Ni6SiSe2 (space group I4mm, no. 107) by r²SCAN → cell volume 229.9 Å³, number of atoms in the cell 18
Sr2PbSnO (space group P4/mmm, no. 123) by SevenNet-l3i5 (machine-learned potential) → cell volume 135.5 Å³, number of formula units Z 1
ScPt (space group Pnma, no. 62) by r²SCAN → cell volume 148.1 Å³, number of atoms in the cell 8, volume per atom 18.51 Å³
Rb3CrSe4 (space group Pnma, no. 62) by r²SCAN+rVV10 → cell volume 1040 Å³, number of atoms in the cell 32
Sn3Pb3C4Ge2 (space group Pmm2, no. 25) by GGA-PBEsol → cell volume (12 atoms) 251.8 Å³, volume per atom 20.99 Å³
CsLiCdSe2 (space group I-4m2, no. 119) by PET-OMat-S (machine-learned potential) → cell volume (Z = 2) 296.5 Å³
MoV2 (space group Fd-3m, no. 227) by r²SCAN → cell volume 340.8 Å³, number of formula units Z 8
Na2Zr10Bi2N5 (space group I-4m2, no. 119) by r²SCAN → cell volume 733.8 Å³, number of atoms in the cell 38
TaVIr6Al4 (space group I4/mmm) by AM05 → cell volume 329.4 Å³, number of formula units Z 2
Mg2Si3O8 (space group C2/m, no. 12) by r²SCAN+rVV10 → cell volume (Z = 2) 233.2 Å³
Ti3CuB4 (space group Pmmm, no. 47) by GGA-PBEsol → cell volume 77.91 Å³, number of formula units Z 1, volume per atom 9.738 Å³
Os2FeSb (space group Fm-3m, no. 225) by r²SCAN → cell volume (Z = 4) 241.4 Å³
Cd5S2Se2Te (space group R3m) by r²SCAN → cell volume (hexagonal axes) 857.9 Å³, number of atoms in the cell 30
Ba7Te5Se (space group Cmcm) by r²SCAN+rVV10 → cell volume (Z = 4) 2250 Å³, volume per atom 43.26 Å³
KGeSe3 (space group P-1) by r²SCAN+rVV10 → cell volume 289.1 Å³, number of formula units Z 2
CrAl (space group Fd-3m, no. 227) by GGA-PBEsol → cell volume (Z = 8) 202.5 Å³
Sc3Nb3Ru10B4 (space group Amm2, no. 38) by r²SCAN → cell volume (40 atoms) 540.4 Å³, volume per atom 13.51 Å³
Cs2SnBr4I2 (space group I4/mmm, no. 139) by GGA-PBEsol → cell volume 683.6 Å³, number of atoms in the cell 18
RuSn2 (space group I4/mcm, no. 140) by GGA-PBEsol → cell volume 230.7 Å³, number of atoms in the cell 12
Sr5SnS6 (space group C2/m, no. 12) by SOGGA → cell volume 626.2 Å³, number of atoms in the cell 24
CaCr2As2 (space group P-3m1, no. 164) by LDA (remark: not the ground state; doubtful: it relaxed to a cell whose proportions differ from the given one's by over 8%) → cell volume 86.93 Å³, number of formula units Z 1, volume per atom 17.39 Å³
SrAg2In5 (space group Immm, no. 71) by GGA-PBEsol → cell volume (Z = 2) 392.0 Å³
ZrNbGaC (space group P3m1, no. 156) by r²SCAN+rVV10 → cell volume 247.3 Å³, number of atoms in the cell 16
NaLiBi2Hf4O12 (space group Pm) by GGA-PBEsol → cell volume 255.0 Å³, number of formula units Z 1
IrAsTe4 (space group P2/m, no. 10) by r²SCAN+rVV10 → cell volume (Z = 1) 154.4 Å³, volume per atom 25.74 Å³
MgBe2O3 (space group Cmc2_1, no. 36) by r²SCAN → cell volume 196.1 Å³, number of formula units Z 4, volume per atom 8.170 Å³
C4H4Ag2O4S (space group P2_1/c, no. 14) by r²SCAN+rVV10 → cell volume 645.0 Å³, number of atoms in the cell 60
AgZnGaS3 (space group Cm, no. 8) by r²SCAN → cell volume (12 atoms) 250.4 Å³
TiWC2 (space group P-6m2) by WC → cell volume (Z = 2) 83.41 Å³
hcp cobalt (space group P6_3/mmc, no. 194) by GGA-PBE → cell volume 21.78 Å³, number of atoms in the cell 2, volume per atom 10.89 Å³
Sr2Ni2Ga3 (space group C2/m, no. 12) by r²SCAN → cell volume (Z = 2) 281.7 Å³
Pd3Pt3Ge8 (space group P2/m, no. 10) by GGA-PBEsol → cell volume 242.3 Å³, number of formula units Z 1, volume per atom 17.31 Å³